First-principles data

monoclinic BaCa4Rh (space group C2/c, no. 15)
functional: r²SCAN
E_f: -0.17 eV per atom

cubic ScRhCd4 (space group F-43m, no. 216)
functional: PET-OMAD-S (machine-learned potential)
E_f: -0.09 eV per atom

coloradoite (HgTe)
functional: r²SCAN-L
E_f: -0.12 eV per atom
lab value: formation enthalpy = -33.89 kJ/mol

Li6Zn4Si3O13 (space group P63)
functional: HSE
E_f: -2.31 eV per atom

orthorhombic SnSi5 (space group Imm2, no. 44)
functional: DFT-LDA
E_f: 0.07 eV per atom

tetragonal Ra3Y2O5Cl2 (space group I4/mmm, no. 139)
functional: r²SCAN
E_f: -3.26 eV per atom

orthorhombic RbAgH2Br4 (space group I222, no. 23)
functional: GGA-PBEsol
E_f: -0.77 eV per atom

tetragonal Pb2ThS4 (space group I-42d, no. 122)
functional: r²SCAN
E_f: -1.29 eV per atom

tetragonal Sr2AlSbO5 (space group I4/mmm, no. 139)
functional: r²SCAN
E_f: -2.62 eV per atom

tetragonal Mn3NiPd12 (space group P4/mmm, no. 123)
functional: r²SCAN
E_f: -0.26 eV per atom

trigonal Cd2PbS2Te (space group P3m1, no. 156)
functional: PET-OMat-S (machine-learned potential)
E_f: -0.47 eV per atom

cubic Ce3Pt3Bi4 (space group I-43d, no. 220)
functional: r²SCAN
E_f: -0.97 eV per atom

trigonal Rb3AgMg2Cl9 (space group P-3m1, no. 164)
functional: r²SCAN+rVV10
E_f: -1.95 eV per atom

Lu2NiO4 (space group Fmmm)
functional: r²SCAN
E_f: -2.80 eV per atom

filled skutterudite PrRu4P12
functional: OFR2
E_f: -0.71 eV per atom

tetragonal IrRuGe4 (space group P4/mmm, no. 123)
functional: HSE
E_f: -0.16 eV per atom